Computed values

Pd5Sc4Sr in P4/mmm by r2SCAN meta-GGA → unscreened plasma energy of free electrons 4.88 eV, least unscreened plasma energy over polarisations 2.72 eV, lowest plasmon 10.53 eV, plasmonic quality −ε1/ε2 at 633 nm 0.73, sunlight absorbed by an opaque piece 38 %, daylight through a 10 nm film 52 %
Ge3Mg2O8 in C2/m, Cl_O, site 4i at 0.39 0 0.6 by r2SCAN with HSE06 band edges (remark: further charges may be stable) → unpaired electrons (charge +1) 0.00, unpaired electrons (charge 0) 1
SrPdZnSb2 in P4/nmm by r2SCAN meta-GGA → quadrupole coupling size (Pd) 72.1 MHz, highest NQR line (Pd) 21.6 MHz, field gradient Vzz (Zn) -1.21 ×10²¹ V/m², field gradient's asymmetry (Zn) 0.00, quadrupole coupling size (Zn) 3.56 MHz, highest NQR line (Zn) 1.07 MHz
HfCu2 in I4/mmm, (110) surface by r2SCAN meta-GGA → surface energy 1.62 J/m2
CoFe6Ni2Si3 in Imm2 by r2SCAN meta-GGA → formation energy -0.32 eV/atom
AgMg5Pt4 in P4/mmm by r2SCAN meta-GGA → field gradient Vzz (Ag) 4.37 ×10²¹ V/m², field gradient's asymmetry (Ag) 0.00
P3Sr in C2/m by r2SCAN meta-GGA → mean Bader basin volume (Sr) 19.0 Å³, mean Bader basin volume (P) 23.4 Å³
NiRuY2 in P4/mmm, (100) surface, terminated by 2 Y over NiRu and, on the other side, terminated by NiRu over 2 Y by r2SCAN meta-GGA → mean surface energy 2.05 J/m², mean tensile surface stress averaged over directions 0.1 N/m
Ag2SiTe3 in Cc, electron transport by HSE06+SOC → highest power factor over relaxation time (300 K) 8.7 ×10¹⁰ W/(m K² s), highest power factor over relaxation time (600 K) 19 ×10¹⁰ W/(m K² s), highest power factor over relaxation time (900 K) 26 ×10¹⁰ W/(m K² s)
Co2Ni in I4_1/amd by mBEEF → magnetic moment 1.47 μB/atom
CaSe4TeZn4 in Imm2, +4.5% shear strain between [100] and [010] by r2SCAN meta-GGA → lowest optical phonon at the zone centre (negative if imaginary) 25.23 cm⁻¹, mean electronic relative permittivity 6.119, long-wavelength refractive index (mean over directions) 2.474
MgSeTeZn in Pca2_1, temperature: 900, bands: hse06, carriers: electrons, doping: 19 by derived from AMSET without the carriers' screening of phonons (r2SCAN's bands fitted to HSE06's, with spin-orbit coupling), and from the phonons' Boltzmann equation (r2SCAN) → peak figure of merit with electrons at 900 K for the lattice scaled from 300 K 0.163
F4K2OTe in Cmcm, (001) surface, terminated by 2 F over K2TeO by r2SCAN meta-GGA → filled surface states above valence top 0.38 eV, tensile surface stress averaged over directions -0.1 N/m
Bi2Te3(0001)/Bi2O2Se(101) by r2SCAN+rVV10 with HSE06 band edges → valence offset (film less substrate) -0.398 eV, conduction offset (film less substrate) -1.08 eV
As2CuLu in P4/nmm by r2SCAN meta-GGA → bulk modulus 99 GPa
InLuO3 in P6_3cm by r2SCAN meta-GGA (remark: signs depend on the cell's orientation) → Pockels coefficient (r33) -1.44 pm/V, Pockels coefficient (r51) 0.83 pm/V, Pockels coefficient (r13) -0.06 pm/V